Calculated properties

Formula  Symmetry  Case  Theory  Result
Rb2PdH6  Fm-3m  +0.8% uniaxial strain along [110]  HSE06+BSE  lowest dipole-allowed exciton energy 3.830 eV; refractive index at λ = 589 nm from the Bethe–Salpeter equation 1.970
K2NiH4  I4/mmm  +0.75% shear strain between [001] and [100]  HSE06+BSE  lowest dipole-allowed exciton energy 1.716 eV
monoclinic C$_5$FeO$_5$  C2/c  -  G0W0+BSE  lowest dipole-allowed exciton energy 3.781 eV; refractive index at λ = 589 nm from the Bethe–Salpeter equation 1.713